PbAuCa (F$\bar{4}$3m) was studied in r²SCAN, harmonic, at constant volume, where its harmonic heat capacity at 298 K by r2SCAN equals 72.9 J/(mol K).